Within r2SCAN+rVV10 with HSE06 band edges, Al on the Te site (Al_Te) in AlAuTe2 (P42/m) (Δμ at the growth limit of lowest defect ΔH_f) (remark: further charges may be stable; From another starting structure this defect rearranged the whole cell, so a lower form exists, its energies are upper limits, and its levels may be wrong) is found to have a formation energy with Fermi level in mid gap of 2.01 eV.
The (110) face of Al16Hf6Rh7 (Fm-3m) (terminated by 2 Al over 2 Hf and, on the other side, terminated by Hf2Rh3Al8 over 2 Al) was studied in r2SCAN, where its mean surface energy equals 1.95 J/m² and its mean tensile surface stress averaged over directions equals 2.2 N/m.
Within r2SCAN, a Zr atom occupying an Al site (Zr_Al) in amorphous AlO (atomic ratio Al:O = 40:60) (mean of the individual site values) (remark: the same calculation in HSE06 failed its lab check; a learned potential made the glass) is found to have a transition level above valence band (+1/0) of 3.75 eV, a transition level above valence band (0/-1) of 4.10 eV and a transition level above valence band (+1/-1) of 3.92 eV.
Within r2SCAN, bcc Li is found to have a colour CIELAB (L*) of 99, a colour CIELAB (a*) of 0.00, a colour CIELAB (b*) of 0.00 and a colour CIELAB (C*) of 0.00.
Within r2SCAN, C2TiV3Zn2 (P3m1) is found to have a shear modulus of 104 GPa, a Young's modulus of 256 GPa, a Poisson ratio of 0.24, a density of 6.03 g/cm³, a hydrostatic bulk modulus of 161 GPa and a universal anisotropy index of 0.07.
Within r2SCAN, Ir8Mg3Sc (P3m1) is found to have an electrons per atom (filled shells, Sc 3d) of 1.8, a band centre from the Fermi level (filled shells, Sc 3d) of -2.65 eV, an electrons per atom (filled shells, Ir 5d) of 8.0 and a band centre from the Fermi level (filled shells, Ir 5d) of -3.35 eV.
MoO6Sr2V (Pmmm) was studied in r2SCAN+U, where its mean Bader charge (Sr) equals 1.64 e, its mean Bader charge (V) equals 2.11 e, its mean Bader charge (Mo) equals 2.47 e and its mean Bader charge (O) equals -1.31 e.
Within r2SCAN+U shifted to the HSE06 gap, Ag3Cl8CoNa3 (R-3m) is found to have a refractive index at long wavelengths of 1.75, an electronic permittivity of 3.07, a refractive index at 589 nm of 1.78, a birefringence at long wavelengths of 0.015, a birefringence at 589 nm of 0.018 and a Abbe number of 41.
Sc4CoZnGa2 (R-3m) was studied in r2SCAN (remark: doubtful: it includes the strain energy of another functional's geometry), where its formation energy equals -0.56 eV per atom.
C2S3TeY6 (C2/m) was studied in r2SCAN, where its elastic constant (C46) equals -8.3 GPa.
Within r2SCAN, a random alloy of Zr5Pt1.5Sb1.5 (P63/mcm) is found to have a mixing energy of 13.5 meV/atom, an interaction parameter of 0.144 eV per shared site, a net spin moment of 0.00 μB/atom, a density of 9.08 g/cm³ and a volume above Vegard's law of 0.4 %.
Within HSE06 + spin-orbit coupling, the ZnSeTe (Te fraction 0.625)–HgCdS (Hg fraction 0.5625) heterointerface, pseudomorphic on CdS0.4375Se0.5625(001) is found to have an electron barrier from the first layer into the second of -1.463 eV, a hole barrier from the first layer into the second of 0.645 eV, a calculated first layer's gap of 1.776 eV and a calculated second layer's gap of 0.959 eV.
Cu2SiP2 (I-42d) was studied in r2SCAN, where its lattice constant a equals 6.301 Å, its lattice constant c equals 7.867 Å, its density equals 4.618 g/cm³ and its mean distance to the nearest neighbour equals 2.253 Å.
The (001) face of I3MgTl (Pnma) (same facet, different termination) was studied in r2SCAN, where its surface energy equals 0.18 J/m².
Within r2SCAN, CuO6Sr2U (C2/m) is found to have an electron density of states mass of 31 m_e, an effective density of conduction states at 300 K of 4.4e+21 per cm³, a distance to the next conduction band of its spin of 0.00 eV, a hole mass of 2.5 m_e, a hole density of states mass of 5.6 m_e and an effective density of valence states at 300 K of 3.3e+20 per cm³.
BaCrO8P2 (P-3) was studied in r2SCAN+U, where its bulk over shear modulus equals 1.75, its longitudinal sound speed equals 5.09 km/s, its transverse sound speed equals 2.90 km/s, its mean sound speed equals 3.22 km/s, its Debye temperature equals 410 K and its minimum lattice thermal conductivity equals 1.1 W/(m K).
MgSe4Zn3 (I-42m) (bands: hse06, direction: fastest, kelvin: 300, field: 20, length: 50, mass: 0.155, screening: 0.063) was studied in ensemble Monte Carlo (on r2SCAN's valleys corrected by HSE06, with an input set by hand) (remark: with an input chosen by hand), where its mean velocity of electrons over their first 50 nm at 20 kV/cm equals 0.73 10⁷ cm/s and its electron mobility along the field by Monte Carlo equals 510 cm²/(V s).
La2O5Pt2 (P42/m) (temp. 600 K) was studied in r2SCAN, where its median free path (heat carriers) equals 24 nm, its median speed (heat carriers) equals 2.4 km/s and its median lifetime (heat carriers) equals 9.3 ps.
Within PBEsol, Al5As2InN4 (R3) ((0001) plane strained biaxially by +0.8%) is found to have a lowest optical phonon at the zone centre (negative if imaginary) of 94.82 cm⁻¹, a mean electronic relative permittivity of 7.227 and a long-wavelength refractive index (mean over directions) of 2.688.
MoTaW (P3m1) was studied in r2SCAN, where its volume equals 16.4 Å³ per atom.
Within TASK, Al2As4GaIn5N4 (Pm) is found to have a calculated band gap of 0.00 eV.
Si in place of Ga at the interface of Pt(001) on GaN(0001) (1.42×10¹⁴ per cm²) was studied in r2SCAN (remark: a nearly equal site gives another shift; a lone dopant may differ; an idealized interface; this method failed its lab check on Si and Ge), where its shift of the electron barrier (doped less clean) equals -0.73 eV.
Within r2SCAN+rVV10 with HSE06 band edges, the In2O3(110) [Ia-3]/GdAlO3(100) [Pnma] heterointerface (remark: 4f levels left out) is found to have a valence offset (film less substrate) of 0.72 eV and a conduction offset (film less substrate) of -3.52 eV.
Al3AsP2 (P3m1) was studied in GFN1-xTB (tight binding), where its lowest optical phonon at the zone centre (negative if imaginary) equals 60.25 cm⁻¹.